Calculated properties

When BaDyFe4O7 (P2_1) is calculated with r2SCAN+U, the net magnetisation without the 4f contribution is 1 μB per formula unit and the magnetization excluding 4f moments is 0.064 T. When Tb5Tl3 (I4/mcm) is calculated with r2SCAN, the net magnetisation without the 4f contribution is 0.00 μB per formula unit. We ran r2SCAN on NdCoGe2 (Cmcm) and found that its net magnetisation without the 4f contribution is 0.00 μB per formula unit. We ran r2SCAN on LiPr2RuO6 (P2_1/c) and found that its net magnetisation without the 4f contribution is 0.00 μB per formula unit. When LaPrBr5 (P2_1/m) is calculated with r2SCAN+rVV10, the net magnetisation without the 4f contribution is 0.00 μB per formula unit. We ran r2SCAN on Tm6SbO12 (R-3) (remark: 4f levels left out) and found that its net magnetisation without the 4f contribution is 1 μB per formula unit, its magnetization excluding 4f moments is 0.048 T and its spin polarization P at EF (%, excl. 4f moments) is -100. When Dy2Fe2Si2C (C2/m) is calculated with r2SCAN, the net magnetisation without the 4f contribution is 0.00 μB per formula unit. When Ba2Tb2Cu2Ti2O11 (P4/mmm) is calculated with r2SCAN+U, the net magnetisation without the 4f contribution is 0.00 μB per formula unit. We ran r2SCAN+U on Ba2NdWO6 (C2/m) and found that its net magnetisation without the 4f contribution is 0.00 μB per formula unit.